Crystal; Space group; Functional; Result
hcp Ag; P63/mmc; r2SCAN; "unit cell volume (2 atoms) 34.68 Å³; volume per atom 17.34 Å³"
CsTiBr₃; Cmcm; r2SCAN; volume of the conventional unit cell (Z = 4) 656.0 Å³
Ge₅Si; I4̄m2; MACE-MPA-0 (machine-learned potential); "volume of the conventional unit cell (Z = 2) 273.0 Å³; volume per atom 22.75 Å³"
ZnTe; P3m1; PET-OMat-S+D3(BJ) (machine-learned potential); "unit cell volume 451.3 Å³; number of atoms in the cell 16"